Calculated properties

crystal & space group & functional & result \\
\hline
CuTcF$_{7}$ & C2/c & r²SCAN & net magnetic moment 0.00 μB/formula unit \\
YInSe3 & Pnma & r2SCAN+rVV10 & total magnetic moment per formula unit 0.00 μB \\
K2CaSnO4 & C2/m & r²SCAN & net moment 0.00 μB/formula unit \\
CsTaNbS$_{4}$ & Pm & r²SCAN & net moment per formula unit 0.00 μB \\
TiB & Pnma & BEEF-vdW & total spin moment 0.00 μB per formula unit \\
manganese(III) sulfide & R-3c & PBEsol & net magnetic moment 0.00 μB/formula unit \\
NaV$_{2}$S$_{2}$O & P4/mmm & r2SCAN+D3(BJ)-ATM & magnetic moment 0.00 μB/formula unit \\
alpha-Sr$_{2}$VO$_{4}$ & I4/mmm & PBE & total spin moment per formula unit 0.00 μB \\